First-principles data

| compound | symmetry | case | method | remark | result | observed |
|---|---|---|---|---|---|---|
| Wadsley–Roth Nb9O25P | No. 82 | point defect V_O, 8g site at (0.18, 0.78, 0.02), under growth conditions most favorable to the defect | r2SCAN with HSE06 band edges | further charges may be stable; By its imaginary polar vibration the perfect crystal would distort at 0 K, and these numbers are for the undistorted form | E_f(q = +2, EF = E_VBM) -5.56 eV; E_f(q = +1, EF = E_VBM) -1.88 eV; E_f(q = 0, EF = E_VBM) 1.81 eV | - |
| VCuCd2 | P4/mmm | - | DFT-LDA | not the ground state | total magnetic moment per atom 0.43 μB/atom | - |
| ScLu15O24 | No. 5 | - | r²SCAN | signs depend on the cell's orientation | electro-optic coefficient r12 0.04 pm/V; electro-optic coefficient r52 -0.04 pm/V | - |
| Ir4RhY2B4 | No. 69 | - | r²SCAN | - | computed energy band gap 0.00 eV | - |
| PtTiBa2O6 | No. 225 | - | r²SCAN | without LO-TO splitting | highest Γ-point phonon frequency 749 cm-1 | - |
| CoLiNa4F8 | No. 65 | - | r2SCAN+U | - | computed energy band gap 2.65 eV | - |
| a-(HfO2)0.718(Al2O3)0.282 | - | - | r2SCAN+rVV10 | a learned potential made the glass | high-frequency dielectric constant ε∞ 3.82; total static dielectric constant 15.8 | - |
| Y2RuAgC | P4/mmm | Zr substituting for Y, 1 in 12 | optB88-vdW | - | N(E) within ~0.4 eV of EF 0.452 states/eV per atom | - |
| Ta5Zr3Si8 | No. 6 | - | DFT-LDA | - | N(E) within ~0.4 eV of EF 0.488 states/eV per atom | - |
| TcCoCl6 | No. 162 | - | TPSSh | - | computed largest gap near EF 1.868 eV; computed HOMO-LUMO energy gap ΔEHL 1.868 eV; largest on-site spin moment 2.529 Bohr magnetons | - |
| gallium monoarsenide | - | Se_As–Se_As complex | r²SCAN | - | binding energy (positive means attraction) for Se_As⁺ + Se_As⁺ → (Se_As–Se_As)²⁺ -0.27 eV | - |
| BaGeTeO6 | No. 188 | - | r²SCAN | - | avg. on-site spring constant k of Ba 100 N/m; avg. on-site spring constant k of Ge 425 N/m; avg. on-site spring constant k of Te 765 N/m; avg. on-site spring constant k of O 246 N/m | - |
| PbZr4(PO4)6 | R-3 | - | r²SCAN | - | E_hull 0.0 meV per atom; energy of cohesion 6.15 eV atom⁻¹; density ρ 3.65 g/cm3; formation energy with SOC -2.882 eV atom⁻¹ | - |
| Ca2PdSn2 | C2/m | - | r²SCAN | - | K0 57 GPa | - |
| Sn6Fe4Y (001) | No. 121 | film 4.7 angstroms in thickness | MACE-MPA-0 (machine-learned potential) | - | surface formation energy 0.89 J/m2 | - |
| monolayer zirconium nitride iodide stacked on monolayer tin diselenide | - | - | r2SCAN+rVV10 with HSE06 band edges | - | conduction-band offset (ZrNI minus SnSe2) 0.832 eV | - |
| GaNb3N | No. 63 | - | r²SCAN | - | K0 220 GPa | - |
| La2(CN2)NCl | Cmmm | at 600 K | r²SCAN | - | median group velocity of heat-carrying phonons along the direction of highest thermal conductivity 1.9 km s⁻¹ | - |
| a-Ge22Sb18Se60 (at.%) | - | - | r2SCAN+rVV10 | a learned potential made the glass | density ρ 4.72 g/cm3 | - |
| tiemannite (mercury(II) selenide) | - | - | r2SCAN+D4 | - | elastic stiffness constant C33 60.9 GPa; elastic stiffness constant C44 20.8 GPa; elastic stiffness constant C66 20.8 GPa | C44 22 GPa (single crystal, 298 K) |
| Ti2Zn2CaO7 | No. 44 | - | r²SCAN | - | K0 115 GPa | - |
| Cu5Rh | No. 12 | - | PET-OMat-S (machine-learned potential) | without LO-TO splitting | highest Γ-point phonon frequency 246 cm-1 | - |
| scandium(III) fluoride (10-10) | No. 191 | terminated by a half-occupied layer of ScF over 2 F, from the bulk band edges | r²SCAN | - | surface ionization potential 10.82 eV | - |
| HfSeS | No. 11 | - | r2SCAN+rVV10 | - | isochoric specific heat capacity (298 K) 0.240 J/(g K) | - |
| hafnium dihydride (112)/RbHgF3(100) interface | - | - | r2SCAN+rVV10 | this method failed a lab check: work of separation | work of separation per unit area 3.85 J/m2 | - |
| GaNiLa2 | No. 11 | - | r²SCAN | - | N_5d(EF) of La in states/(eV·La atom) 0.94; N_4f(EF) of La in states/(eV·La atom) 0.096; N_3d(EF) of Ni in states/(eV·Ni atom) 0.45; N_4s(EF) of Ga in states/(eV·Ga atom) 0.032; N_4p(EF) of Ga in states/(eV·Ga atom) 0.51 | - |
| ScMgTl2 | P4/mmm | - | r²SCAN | - | ρλ product along the least favorable axis 15.8 ×10⁻¹⁶ Ω m² | - |
| C4H3BrO4 | No. 2 | - | r2SCAN+rVV10 shifted to the HSE06 gap | - | n∞ 1.76; ε∞ 3.09; refractive index at 589 nm 1.81; zero-frequency electronic birefringence Δn(0) 0.427; birefringence (λ = 589 nm) 0.483; Abbe's number 19 | - |
| Tl2MnGeTe4 | I-42m | - | r2SCAN+rVV10 | - | formation energy per atom -0.34 eV atom⁻¹ | - |
| TiScO | No. 129 | - | GGA-PBEsol | - | N(E) within ~0.2 eV of EF 0.723 states/eV per atom | - |
| GaPr4Se3 | No. 166 | spin-orbit: if heavy | r2SCAN with the coupling to phonons | - | Sommerfeld coefficient γ (r2SCAN, SOC-corrected where applicable) 13.42 mJ/(mol K²) | - |
| Pt2Pd3Sr | No. 191 | - | r²SCAN | - | principal EFG component Vzz at the Sr site 7.48 ×10²¹ V/m²; Sr-site field-gradient asymmetry parameter 0.00; size of the Sr NMR quadrupolar coupling CQ 55.2 MHz; highest ν_NQR(Sr) 9.20 MHz | - |